Crystal  Space group  Functional  Total magnetic moment [μB per formula unit]
InFeCl6  P-1  r2SCAN+rVV10  0.00